When AlIr2O6 (P42/mnm) (spin-orbit: if heavy) is calculated with Ziman's formula (on r²SCAN's electron-phonon coupling, with PBEsol's spin-orbit correction), the phonon-limited temperature coefficient of resistivity α (300 K) is 0.566 % per K.